Simulation summary

amorphous Sn–Zn–Zr–O (21.4 at.% Sn, 14.5 at.% Zn, 2.3 at.% Zr and 61.8 at.% O)
functional: r²SCAN+rVV10
remark: a learned potential made the glass
vibrational entropy at 300 K: 2.48 k_B per atom
vibrational zero-point energy: 65.3 meV/atom